DFT results

With DFT-r2SCAN, we obtain for SrTm2O4 [No. 62] an rms atomic displacement of strontium per Cartesian direction at 0 K of 0.039 Å, an rms atomic displacement of thulium per Cartesian direction at 0 K of 0.029 Å and an rms atomic displacement of oxygen per Cartesian direction at 0 K of 0.055 Å.

Calculations on GaTe [No. 166] with r²SCAN+rVV10 yield an rms atomic displacement of gallium per Cartesian direction at 0 K of 0.047 Å and an rms atomic displacement of tellurium per Cartesian direction at 0 K of 0.042 Å.

With r²SCAN+rVV10, we obtain for Tl3PS4 [Pnma] an rms atomic displacement of thallium per Cartesian direction at 0 K of 0.048 Å, an rms atomic displacement of phosphorus per Cartesian direction at 0 K of 0.051 Å and an rms atomic displacement of sulfur per Cartesian direction at 0 K of 0.061 Å.

Calculations on DySnGe [No. 63] with DFT-r2SCAN yield an rms atomic displacement of dysprosium per Cartesian direction at 0 K of 0.034 Å, an rms atomic displacement of tin per Cartesian direction at 0 K of 0.039 Å and an rms atomic displacement of germanium per Cartesian direction at 0 K of 0.043 Å.

Calculations on Sc2TiO5 [Pnma] with DFT-r2SCAN yield an rms atomic displacement of scandium per Cartesian direction at 0 K of 0.045 Å, an rms atomic displacement of titanium per Cartesian direction at 0 K of 0.039 Å and an rms atomic displacement of oxygen per Cartesian direction at 0 K of 0.058 Å.

With DFT-r2SCAN, we obtain for BeSnN2 [No. 33] an rms atomic displacement of beryllium per Cartesian direction at 0 K of 0.060 Å, an rms atomic displacement of tin per Cartesian direction at 0 K of 0.031 Å and an rms atomic displacement of nitrogen per Cartesian direction at 0 K of 0.050 Å.

Calculations on Ac2NiO4 [I4/mmm] with r²SCAN+U yield an rms atomic displacement of nickel per Cartesian direction at 0 K of 0.040 Å, an rms atomic displacement of actinium per Cartesian direction at 0 K of 0.030 Å and an rms atomic displacement of oxygen per Cartesian direction at 0 K of 0.064 Å.

Calculations on Sr3Ta6Si4O26 [No. 189] with DFT-r2SCAN yield an rms atomic displacement of strontium per Cartesian direction at 0 K of 0.050 Å, an rms atomic displacement of tantalum per Cartesian direction at 0 K of 0.028 Å, an rms atomic displacement of silicon per Cartesian direction at 0 K of 0.039 Å and an rms atomic displacement of oxygen per Cartesian direction at 0 K of 0.060 Å.

With DFT-r2SCAN, we obtain for Ag3Ga2AlSe6 [No. 82] an rms atomic displacement of silver per Cartesian direction at 0 K of 0.056 Å, an rms atomic displacement of gallium per Cartesian direction at 0 K of 0.045 Å, an rms atomic displacement of aluminum per Cartesian direction at 0 K of 0.053 Å and an rms atomic displacement of selenium per Cartesian direction at 0 K of 0.045 Å.

Calculations on Ba3Y(BO3)3 [R-3] with DFT-r2SCAN yield an rms atomic displacement of barium per Cartesian direction at 0 K of 0.037 Å, an rms atomic displacement of yttrium per Cartesian direction at 0 K of 0.036 Å, an rms atomic displacement of boron per Cartesian direction at 0 K of 0.054 Å and an rms atomic displacement of oxygen per Cartesian direction at 0 K of 0.062 Å.

Calculations on Cs4SiTe4 [P-43n] with r²SCAN+rVV10 yield an rms atomic displacement of cesium per Cartesian direction at 0 K of 0.053 Å, an rms atomic displacement of silicon per Cartesian direction at 0 K of 0.053 Å and an rms atomic displacement of tellurium per Cartesian direction at 0 K of 0.049 Å.

Calculations on Mo3Pd2N [P4132] with DFT-r2SCAN yield an rms atomic displacement of molybdenum per Cartesian direction at 0 K of 0.033 Å, an rms atomic displacement of palladium per Cartesian direction at 0 K of 0.032 Å and an rms atomic displacement of nitrogen per Cartesian direction at 0 K of 0.052 Å.

With DFT-r2SCAN, we obtain for Pd2Ga2Al [P-3m1] an rms atomic displacement of palladium per Cartesian direction at 0 K of 0.037 Å, an rms atomic displacement of gallium per Cartesian direction at 0 K of 0.044 Å and an rms atomic displacement of aluminum per Cartesian direction at 0 K of 0.055 Å.

Calculations on CuCd2InS4 [No. 121] with DFT-r2SCAN yield an rms atomic displacement of copper per Cartesian direction at 0 K of 0.056 Å, an rms atomic displacement of cadmium per Cartesian direction at 0 K of 0.046 Å, an rms atomic displacement of indium per Cartesian direction at 0 K of 0.042 Å and an rms atomic displacement of sulfur per Cartesian direction at 0 K of 0.052 Å.

Calculations on Ba2SrF6 [No. 71] with DFT-r2SCAN yield an rms atomic displacement of barium per Cartesian direction at 0 K of 0.037 Å, an rms atomic displacement of strontium per Cartesian direction at 0 K of 0.041 Å and an rms atomic displacement of fluorine per Cartesian direction at 0 K of 0.066 Å.

With DFT-r2SCAN, we obtain for Ca5MnS6 [No. 12] an rms atomic displacement of calcium per Cartesian direction at 0 K of 0.050 Å, an rms atomic displacement of manganese per Cartesian direction at 0 K of 0.057 Å and an rms atomic displacement of sulfur per Cartesian direction at 0 K of 0.052 Å.

With DFT-r2SCAN, we obtain for BaMn2As2 [I4/mmm] an rms atomic displacement of barium per Cartesian direction at 0 K of 0.043 Å, an rms atomic displacement of manganese per Cartesian direction at 0 K of 0.046 Å and an rms atomic displacement of arsenic per Cartesian direction at 0 K of 0.043 Å.

Calculations on Ca2VO4Cl [No. 57] with DFT-r2SCAN yield an rms atomic displacement of calcium per Cartesian direction at 0 K of 0.051 Å, an rms atomic displacement of vanadium per Cartesian direction at 0 K of 0.038 Å, an rms atomic displacement of oxygen per Cartesian direction at 0 K of 0.061 Å and an rms atomic displacement of chlorine per Cartesian direction at 0 K of 0.061 Å.

Calculations on Ba2ZrTiN4 [No. 99] with DFT-r2SCAN yield an rms atomic displacement of barium per Cartesian direction at 0 K of 0.038 Å, an rms atomic displacement of zirconium per Cartesian direction at 0 K of 0.032 Å, an rms atomic displacement of titanium per Cartesian direction at 0 K of 0.038 Å and an rms atomic displacement of nitrogen per Cartesian direction at 0 K of 0.060 Å.

Calculations on CaMg2SbN [No. 123] with DFT-r2SCAN yield an rms atomic displacement of calcium per Cartesian direction at 0 K of 0.046 Å, an rms atomic displacement of magnesium per Cartesian direction at 0 K of 0.062 Å, an rms atomic displacement of antimony per Cartesian direction at 0 K of 0.039 Å and an rms atomic displacement of nitrogen per Cartesian direction at 0 K of 0.057 Å.

Calculations on Li8CoO6 [No. 185] with r²SCAN+U yield an rms atomic displacement of lithium per Cartesian direction at 0 K of 0.080 Å, an rms atomic displacement of cobalt per Cartesian direction at 0 K of 0.038 Å and an rms atomic displacement of oxygen per Cartesian direction at 0 K of 0.058 Å.

With DFT-r2SCAN, we obtain for BaSr2Ge3O9 [P-1] an rms atomic displacement of barium per Cartesian direction at 0 K of 0.041 Å, an rms atomic displacement of strontium per Cartesian direction at 0 K of 0.041 Å, an rms atomic displacement of germanium per Cartesian direction at 0 K of 0.038 Å and an rms atomic displacement of oxygen per Cartesian direction at 0 K of 0.061 Å.

Calculations on Sr7Ru4O19 [No. 12] with DFT-r2SCAN yield an rms atomic displacement of strontium per Cartesian direction at 0 K of 0.042 Å, an rms atomic displacement of ruthenium per Cartesian direction at 0 K of 0.031 Å and an rms atomic displacement of oxygen per Cartesian direction at 0 K of 0.062 Å.

With r²SCAN+U, we obtain for ramsdellite MnO2 [Pnma] an rms atomic displacement of manganese per Cartesian direction at 0 K of 0.034 Å and an rms atomic displacement of oxygen per Cartesian direction at 0 K of 0.050 Å.

Calculations on monoclinic Cu2SiS3 with DFT-r2SCAN yield an rms atomic displacement of copper per Cartesian direction at 0 K of 0.053 Å, an rms atomic displacement of silicon per Cartesian direction at 0 K of 0.048 Å and an rms atomic displacement of sulfur per Cartesian direction at 0 K of 0.049 Å.